DFT results

We ran LDA on Pt2SO in Fmmm (remark: doubtful: it includes the strain energy of another functional's geometry) and found that its mixing energy relative to PtS and PtO in the P42/mmc structure is 64.30 meV per atom.